Calculated properties

r2SCAN gives Sc6AuIn5 in Cmmm, orthorhombic a shear modulus of 38.4 GPa, a tensile modulus of 98.8 GPa, a Poisson's ratio of 0.29, a crystal density of 6.64 g cm⁻³, a bulk modulus (K) of 76.9 GPa and an A^U of 1.1. r2SCAN gives SrZnGa in Imm2 a shear modulus of 30.8 GPa, a tensile modulus of 74.9 GPa, a Poisson's ratio of 0.22, a crystal density of 5.24 g cm⁻³, a bulk modulus (K) of 43.4 GPa and an A^U of 0.38. r2SCAN gives PdAu6Tl in I4/mmm, tetragonal a shear modulus of 24 GPa and a tensile modulus of 67 GPa. r2SCAN gives SrPdZnSi2 in I-4m2, tetragonal a shear modulus of 53.4 GPa, a tensile modulus of 134 GPa, a Poisson's ratio of 0.26, a crystal density of 5.67 g cm⁻³, a bulk modulus (K) of 91.7 GPa and an A^U of 0.19.